Calculated properties

At the r²SCAN level, Ru3Hf2Y (space group P4/mmm, no. 123) shows a shortest Hf–Ru bond length of 2.76 Å and a shortest Y–Ru bond length of 2.95 Å.
At the r2SCAN+rVV10 level, C16H13NO3 (space group P-1, no. 2) shows a shortest H–O bond length of 1.00 Å, a shortest C–H bond length of 1.08 Å, a shortest C–O bond length of 1.24 Å, a shortest C–N bond length of 1.34 Å and a C–C nearest-neighbor distance of 1.36 Å.